PBEsol+DMFT predicts that Ru9Rh (P-6m2) has a Sommerfeld coefficient γ of 22.55 mJ/(mol K²).
DFT (r2SCAN) gives CaY$_{3}$ (P4/mmm, tetragonal) a distance to the convex hull of 112 meV/atom, a cohesive energy of the solid of 3.50 eV atom⁻¹, an electronic density of states at the Fermi level N(E$_{F}$) of 1.51 per eV per atom, an unenhanced Sommerfeld coefficient γ of 14.24 mJ/(mol K²) and a mass density of 3.59 g/cm^3.
DFT (r2SCAN) gives Hf$_{3}$Ni$_{3}$PdAs$_{4}$ (Pm, monoclinic) a distance to the convex hull of 20 meV/atom, a cohesive energy of the solid of 5.22 eV atom⁻¹, an electronic density of states at the Fermi level N(E$_{F}$) of 0.12 per eV per atom, an unenhanced Sommerfeld coefficient γ of 3.1 mJ/(mol K²), a mass density of 10.37 g/cm^3 and a formation enthalpy with spin-orbit coupling of -0.795 eV atom⁻¹.
DFT (r2SCAN) gives MgCu5Al7 (Imm2) a distance to the convex hull of 41 meV/atom, a cohesive energy of the solid of 3.75 eV atom⁻¹, an electronic density of states at the Fermi level N(E$_{F}$) of 0.25 per eV per atom, an unenhanced Sommerfeld coefficient γ of 7.8 mJ/(mol K²) and a mass density of 4.74 g/cm^3.
DFT (r2SCAN) gives ZrNbCN (P4/mmm, tetragonal) a S at 298.15 K of 75.36 J/(mol K).
DFT (r2SCAN) predicts that Ti$_{3}$PdIn$_{2}$ (P4/mmm, tetragonal) has a distance to the convex hull of 19 meV/atom, a cohesive energy of the solid of 4.18 eV atom⁻¹, an electronic density of states at the Fermi level N(E$_{F}$) of 0.49 per eV per atom, an unenhanced Sommerfeld coefficient γ of 6.96 mJ/(mol K²) and a mass density of 7.36 g/cm^3.
r2SCAN+rVV10 gives La$_{6}$Si$_{2}$BiTe$_{3}$ (C2/m, monoclinic) a distance to the convex hull of 14 meV/atom, a cohesive energy of the solid of 5.21 eV atom⁻¹, an electronic density of states at the Fermi level N(E$_{F}$) of 0.24 per eV per atom, an unenhanced Sommerfeld coefficient γ of 6.8 mJ/(mol K²), a mass density of 6.15 g/cm^3 and a formation enthalpy with spin-orbit coupling of -1.451 eV atom⁻¹.
DFT (r2SCAN) predicts that NbRh$_{6}$Pt$_{2}$ (C2/m, monoclinic) has a distance to the convex hull of 32 meV/atom, a cohesive energy of the solid of 5.89 eV atom⁻¹, an electronic density of states at the Fermi level N(E$_{F}$) of 1.01 per eV per atom, an unenhanced Sommerfeld coefficient γ of 21.33 mJ/(mol K²), a mass density of 14.08 g/cm^3 and a formation enthalpy with spin-orbit coupling of -0.282 eV atom⁻¹.
PBEsol+DMFT gives SrVCoP$_{2}$ (I$\bar{4}$m2, tetragonal) a Sommerfeld coefficient γ of 19.190 mJ/(mol K²).
DFT (r2SCAN) gives CaCo$_{2}$As$_{2}$ (I4/mmm, tetragonal) a molar heat capacity at constant volume at 50 K of 26.5 J/(mol K), a molar heat capacity at constant volume at 100 K of 71.5 J/(mol K), a molar heat capacity at constant volume at 200 K of 106.5 J/(mol K), a molar heat capacity at constant volume at 298 K of 116.0 J/(mol K), a molar heat capacity at constant volume at 600 K of 122.5 J/(mol K) and a molar heat capacity at constant volume at 1000 K of 124.0 J/(mol K).
DFT (r2SCAN) gives PrCrGe$_{3}$ (P6$_{3}$/mmc, hexagonal) a molar heat capacity at constant volume at 50 K of 39.5 J/(mol K), a molar heat capacity at constant volume at 100 K of 83.5 J/(mol K), a molar heat capacity at constant volume at 200 K of 111.5 J/(mol K), a molar heat capacity at constant volume at 298 K of 118.5 J/(mol K), a molar heat capacity at constant volume at 600 K of 123.0 J/(mol K) and a molar heat capacity at constant volume at 1000 K of 124.0 J/(mol K).
Experiment gives BaCO3 (Pnma) a heat capacity of 86 J/(mol K) (298 K). DFT (r2SCAN) gives BaCO$_{3}$ (R3m, rhombohedral) a molar heat capacity at constant volume at 50 K of 24.0 J/(mol K), a molar heat capacity at constant volume at 100 K of 51.5 J/(mol K), a molar heat capacity at constant volume at 200 K of 71.5 J/(mol K), a molar heat capacity at constant volume at 298 K of 83.0 J/(mol K), a molar heat capacity at constant volume at 600 K of 104.5 J/(mol K) and a molar heat capacity at constant volume at 1000 K of 115.5 J/(mol K).
DFT (r2SCAN) predicts that CaFe2O4-type SrY$_{2}$O$_{4}$ has a molar heat capacity at constant volume at 50 K of 23.1 J/(mol K), a molar heat capacity at constant volume at 100 K of 66.5 J/(mol K), a molar heat capacity at constant volume at 200 K of 121.8 J/(mol K), a molar heat capacity at constant volume at 298 K of 145.6 J/(mol K), a molar heat capacity at constant volume at 600 K of 166.6 J/(mol K) and a molar heat capacity at constant volume at 1000 K of 171.5 J/(mol K).
DFT (r2SCAN) predicts that Zr$_{53}$Cu$_{20}$Ni$_{16}$Ta$_{11}$ metallic glass (at.%) (remark: a learned potential made the glass) has a S$_{vib}$(300 K) of 4.57 k_B per atom and a phonon zero-point energy of 26.0 meV/atom.
PBEsol+DMFT predicts that Zr$_{2}$Fe$_{7}$ (C2/m, monoclinic) has a Sommerfeld coefficient γ of 134.28 mJ/(mol K²).
a learned potential, harmonic, on a structure that the potential relaxed and DFT didn't gives CrTiSbO$_{6}$ (P$\bar{4}$2$_{1}$m, tetragonal) an upper-to-lower edge frequency ratio of the lowest phonon band gap (machine-learning potential, 1 if no gap) of 1.04, a ZPE (MLIP) of 78.3 meV/atom and a vibrational entropy at 298 K by a learned potential of 135.0 J/(mol K).
DFT (r2SCAN) gives MgWPt6 (P4/mmm) a distance to the convex hull of 0.0 meV/atom, a cohesive energy of the solid of 5.95 eV atom⁻¹, an electronic density of states at the Fermi level N(E$_{F}$) of 0.50 per eV per atom, an unenhanced Sommerfeld coefficient γ of 9.44 mJ/(mol K²), a mass density of 18.76 g/cm^3 and a formation enthalpy with spin-orbit coupling of -0.454 eV atom⁻¹.
DFT (r2SCAN) gives Sc$_{2}$Cu$_{2}$Zn (Immm, orthorhombic) a distance to the convex hull of 25 meV/atom, a cohesive energy of the solid of 3.75 eV atom⁻¹, an electronic density of states at the Fermi level N(E$_{F}$) of 0.76 per eV per atom, an unenhanced Sommerfeld coefficient γ of 8.95 mJ/(mol K²) and a mass density of 5.62 g/cm^3.
DFT (r2SCAN) predicts that Ni$_{4}$Zn$_{3}$Sn (I4/mmm, tetragonal) has a distance to the convex hull of 53 meV/atom, a cohesive energy of the solid of 3.48 eV atom⁻¹, an electronic density of states at the Fermi level N(E$_{F}$) of 0.58 per eV per atom, an unenhanced Sommerfeld coefficient γ of 11.04 mJ/(mol K²), a mass density of 9.12 g/cm^3 and a formation enthalpy with spin-orbit coupling of -0.190 eV atom⁻¹.
PBEsol+DMFT predicts that the (110) facet of NiAl$_{4}$ (I4/mmm, tetragonal) (slab thickness = 3.9 Å) has a Sommerfeld coefficient γ of 7.455 mJ/(mol K²).
DFT (r2SCAN) predicts that Zr$_{5}$Si$_{2}$Sb$_{2}$ (Cmce, orthorhombic) has a distance to the convex hull of 0.0 meV/atom, a cohesive energy of the solid of 5.69 eV atom⁻¹, an electronic density of states at the Fermi level N(E$_{F}$) of 0.48 per eV per atom, an unenhanced Sommerfeld coefficient γ of 10.08 mJ/(mol K²), a mass density of 6.67 g/cm^3 and a formation enthalpy with spin-orbit coupling of -0.929 eV atom⁻¹.
DFT (r2SCAN) gives Pd$_{3}$Au$_{2}$Ga (Cmmm, orthorhombic) a distance to the convex hull of 14 meV/atom, a cohesive energy of the solid of 4.02 eV atom⁻¹, an electronic density of states at the Fermi level N(E$_{F}$) of 0.25 per eV per atom, an unenhanced Sommerfeld coefficient γ of 3.54 mJ/(mol K²), a mass density of 13.87 g/cm^3 and a formation enthalpy with spin-orbit coupling of -0.362 eV atom⁻¹.
Experiment gives Cs2CO3 (P21/c) a standard entropy of 204.5 J/(mol K) (298 K). DFT (r2SCAN) predicts that Cs$_{2}$CO$_{3}$ (P2$_{1}$/c, monoclinic) has a phonon entropy S$_{ph}$(50 K) of 43.8 J/(mol K), a phonon entropy S$_{ph}$(100 K) of 93.6 J/(mol K), a phonon entropy S$_{ph}$(200 K) of 157.2 J/(mol K), a phonon entropy S$_{ph}$(298 K) of 198.6 J/(mol K), a phonon entropy S$_{ph}$(600 K) of 282.6 J/(mol K) and a phonon entropy S$_{ph}$(1000 K) of 352.2 J/(mol K).
DFT (r2SCAN) gives Ti$_{3}$Rh$_{3}$Ga$_{2}$ (R3m, rhombohedral) a distance to the convex hull of 15 meV/atom, a cohesive energy of the solid of 5.32 eV atom⁻¹, an electronic density of states at the Fermi level N(E$_{F}$) of 0.15 per eV per atom, an unenhanced Sommerfeld coefficient γ of 2.80 mJ/(mol K²) and a mass density of 8.49 g/cm^3.
DFT (r2SCAN) gives CaPdZnGa (R3m) a distance to the convex hull of 77 meV/atom, a cohesive energy of the solid of 3.19 eV atom⁻¹, an electronic density of states at the Fermi level N(E$_{F}$) of 0.51 per eV per atom, an unenhanced Sommerfeld coefficient γ of 4.80 mJ/(mol K²) and a mass density of 5.65 g/cm^3.
DFT (r2SCAN) predicts that HoNiSn$_{2}$ (Pnma, orthorhombic) (remark: 4f levels left out) has a distance to the convex hull of 0.0 meV/atom, an electronic density of states at the Fermi level N(E$_{F}$) of 0.32 per eV per atom, an unenhanced Sommerfeld coefficient γ of 3.00 mJ/(mol K²), a mass density of 8.98 g/cm^3 and a formation enthalpy with spin-orbit coupling of -0.588 eV atom⁻¹.
r2SCAN+U gives Y$_{3}$MoO$_{6}$ (R$\bar{3}$, rhombohedral) a molar heat capacity at constant volume at 50 K of 23 J/(mol K), a molar heat capacity at constant volume at 100 K of 77 J/(mol K), a molar heat capacity at constant volume at 200 K of 159 J/(mol K), a molar heat capacity at constant volume at 298 K of 199 J/(mol K), a molar heat capacity at constant volume at 600 K of 235 J/(mol K) and a molar heat capacity at constant volume at 1000 K of 244 J/(mol K).
DFT (r2SCAN) predicts that La2Ni6B (R-3m) has a distance to the convex hull of 172 meV/atom, a cohesive energy of the solid of 4.85 eV atom⁻¹, an electronic density of states at the Fermi level N(E$_{F}$) of 0.31 per eV per atom, an unenhanced Sommerfeld coefficient γ of 6.57 mJ/(mol K²) and a mass density of 8.37 g/cm^3.
DFT (r2SCAN) gives Zn2InGa (Cmcm) a distance to the convex hull of 92 meV/atom, a cohesive energy of the solid of 1.96 eV atom⁻¹, an electronic density of states at the Fermi level N(E$_{F}$) of 0.32 per eV per atom, an unenhanced Sommerfeld coefficient γ of 3.04 mJ/(mol K²) and a mass density of 7.08 g/cm^3.
DFT (r2SCAN) gives ScMgGa (P6$_{3}$/mmc, hexagonal) a distance to the convex hull of 54 meV/atom, a cohesive energy of the solid of 3.29 eV atom⁻¹, an electronic density of states at the Fermi level N(E$_{F}$) of 0.60 per eV per atom, an unenhanced Sommerfeld coefficient γ of 4.23 mJ/(mol K²) and a mass density of 3.93 g/cm^3.
r2SCAN, harmonic, at constant volume gives sinoite (Si$_{2}$ON$_{2}$) a harmonic phonon specific heat C$_{ph}$ at 298 K using the r2SCAN functional of 67.5 J/(mol K).
DFT (r2SCAN) gives Y4As3P (Cmmm) a distance to the convex hull of 4 meV/atom, a cohesive energy of the solid of 5.39 eV atom⁻¹, an electronic density of states at the Fermi level N(E$_{F}$) of 0.07 per eV per atom, an unenhanced Sommerfeld coefficient γ of 1.44 mJ/(mol K²) and a mass density of 5.23 g/cm^3.